Computed values

Compound & Space group & Theory & Result \\
\hline
Se1 Sr1 & P6_3/mmc & DFT-HSE06 & volume of the conventional unit cell 124.8 Å³; number of formula units Z 2 \\
N4 Ti2 V1 Zr1 & C2/m & SevenNet-l3i5 (machine-learned potential) & volume of the unit cell (16 atoms) 161.0 Å³ \\
Ba1 Br6 In1 Sc1 & P2_1 & r²SCAN+rVV10 & unit cell volume (Z = 2) 580.1 Å³ \\
IrIn6 & P4/mmm & PET-MAD-S 1.6 (machine-learned potential) & conventional cell volume (Z = 1) 166.4 Å³; volume per atom 23.77 Å³ \\
Al1 Co1 Nb1 Ni1 & Pmmm & DFT-PBEsol & cell volume V 51.40 Å³; number of atoms in the cell 4 \\
Mo1 Ta7 & R-3m & DFT-r2SCAN & conventional cell volume (hexagonal axes) 425.8 Å³; number of formula units Z 3 \\
Re1 Sc1 Si1 & P-62m & DFT-r2SCAN & unit-cell volume (Z = 3) 142.1 Å³ \\
As1 Ta1 & P6_3/mmc & r²SCAN+D3(BJ)-ATM & unit cell volume 68.47 Å³; number of formula units Z 2; volume per atom 17.12 Å³ \\
Ga1 Sc3 Si2 & Immm & PET-OMat-S (machine-learned potential) & cell volume 226.2 Å³; number of formula units Z 2; volume per atom 18.85 Å³ \\
GaSeCl & P3m1 & HSE06+D3 & unit cell volume (Z = 1) 76.02 Å³ \\
Ge1 Hf1 O8 Si2 & Pmmm & DFT-PBE & volume of the unit cell 117.2 Å³; number of atoms in the cell 12 \\
Lu1 Ni2 Sb2 Y1 & P-4m2 & PET-OMat-S (machine-learned potential) & volume of the conventional unit cell 125.4 Å³; number of formula units Z 1 \\
CsCl-type TmAu & - & r²SCAN+rVV10 & volume of the unit cell 42.94 Å³; number of atoms in the cell 2; volume per atom 21.47 Å³ \\
Co1 Ni6 Pt1 Si8 & Pm & PET-OMat-S (machine-learned potential) & cell volume 200.0 Å³; number of atoms in the cell 16 \\
In5 Mg3 Pt4 & P-43m & PET-OMat-S (machine-learned potential) & unit cell volume (12 atoms) 263.4 Å³ \\
NiFeHfO5 & Pbca & r²SCAN+U & volume of the conventional unit cell 704.0 Å³; number of atoms in the cell 64 \\
S1 Se5 Sn2 V1 & P3m1 & rev-vdW-DF2 & unit cell volume 213.3 Å³; number of atoms in the cell 9 \\
Ag1 Al4 Rh1 Ru2 & R-3m & DFT-PBE & unit cell volume (hexagonal axes, 24 atoms) 336.9 Å³; volume per atom 14.04 Å³ \\
Cd1 Cl1 H1 Se1 & P6_3mc & PET-OMat-S (machine-learned potential) & unit cell volume 200.1 Å³; number of formula units Z 2; volume per atom 25.01 Å³ \\
Ge1 Mg2 O4 & P-3m1 & DFT-r2SCAN & cell volume V 153.7 Å³; number of atoms in the cell 14 \\
S4 W1 & Cm & r²SCAN+D4 & volume of the conventional unit cell 627.0 Å³; number of atoms in the cell 30; volume per atom 20.90 Å³ \\
1T-SnSe2 & - & PET-MAD (a learned potential that was trained on r²SCAN), at its own relaxed structure and not DFT's & volume of the unit cell 81.15 Å³; number of atoms in the cell 3; volume per atom 27.05 Å³ \\
Mo1 Re1 S8 W2 & P-6m2 & DFT (LDA) & unit-cell volume 203.3 Å³; number of atoms in the cell 12 \\
Co1 Cu1 Ti2 & P2_1/m & DFT (LDA) & volume of the unit cell (8 atoms) 103.9 Å³; volume per atom 12.99 Å³ \\